DFT-r2SCAN gives intermetallic Sc3Zn2In4 (space group #12) a V_zz(Zn) of 3.56 ×10²¹ V/m², an asymmetry parameter of the electric field gradient at Zn of 0.01, a magnitude of the Zn quadrupole coupling constant of 10.5 MHz and a highest nuclear quadrupole resonance frequency of zinc of 3.15 MHz.